Within PBEsol+DMFT, shandite-type Ni3In2Se2 (pressure: 4 GPa) is found to have a coefficient of the T-linear term in the electronic heat capacity of 9.975 mJ/(mol K²).

hexagonal titanium(II) selenide (TiSe) [P-6m2, hexagonal] was studied in PBEsol+DMFT, where its coefficient of the T-linear term in the electronic heat capacity equals 1.014 mJ/(mol K²).